Calculated properties

CsAgTe2 (C2/m)
functional: r²SCAN
formation enthalpy: -0.62 eV atom⁻¹

sodium silicide (P3m1, #156)
functional: HSE06+D3(BJ)
remark: doubtful: it includes the strain energy of another functional's geometry
formation enthalpy: 0.05 eV atom⁻¹